When orthorhombic ScAlN2(110) [wurtzite (10-10)] with a cubic Sc2O3(110) overlayer is calculated with r2SCAN+rVV10, the work of separation is 2.38 J m⁻², the shortest interfacial contact distance is 1.87 Å and the interface dipole barrier is -0.17 eV.
When TiO2(110) (P42/mnm) with a tetragonal CuInSe2(101) overlayer is calculated with r2SCAN+rVV10, the work of separation is 0.654 J m⁻², the shortest interfacial contact distance is 2.20 Å and the interface dipole barrier is 0.0961 eV.
When 1T'-MoTe2(001) with a B27-TiB(210) overlayer is calculated with r2SCAN+rVV10, the work of separation is 1.12 J m⁻², the shortest interfacial contact distance is 2.47 Å and the contact potential difference is -0.49 eV.
When tetragonal BaSrTi2O6(100) [perovskite (110)] with an orthorhombic PtSi(101) overlayer is calculated with r2SCAN+rVV10 (remark: this method failed a lab check: work of separation), the work of separation is 1.24 J m⁻².
When cubic CeO2(111) with a hexagonal ZnO(0001)A overlayer is calculated with r2SCAN+rVV10, the work of separation is 1.34 J m⁻², the shortest interfacial contact distance is 1.99 Å and the interface dipole barrier is 0.464 eV.
When Sb(0001) on CaSnO3(001) (orthorhombic perovskite structure) is calculated with r2SCAN+rVV10 (remark: this method failed a lab check: a work of adhesion's change between two substrates), the work of separation is 0.430 J m⁻², the work of adhesion Wad (at most 2γ_metal) is 0.430 J m⁻² and the θc is 64.5 °.
When enargite Cu3AsS4(010) with an orthorhombic TiSi(001) overlayer is calculated with r2SCAN+rVV10 (remark: this method failed a lab check: work of separation), the work of separation is 2.22 J m⁻².
We ran r2SCAN+rVV10 on tetragonal PtS(110) with a cubic LiCl(100) overlayer, coincidence cell 3 and found that its work of separation is 0.428 J m⁻², its shortest interfacial contact distance is 2.40 Å and its interface dipole barrier is -1.48 eV.